Calculated properties

## orthorhombic BaCuLaSSeTe (No. 62)
r2SCAN+rVV10 results
mean Bader charge (Ba): 1.40 e
mean Bader charge (La): 1.81 e
mean Bader charge (Cu): 0.33 e
mean Bader charge (Te): -1.09 e
mean Bader charge (Se): -1.22 e
mean Bader charge (S): -1.23 e

## Er4NiGa12 (Im-3m)
r²SCAN results
formation energy: -0.59 eV/atom

## tetragonal Ag3CuS2 (No. 88)
r²SCAN results
electron effective mass: 0.50 m_e

## orthorhombic HfO2 (No. 29), Cd_Hf defect
HSE06 results
remark: further charges may be stable
transition level above valence band (0/-2): 1.04 eV
transition level below conduction band (0/-2): 5.05 eV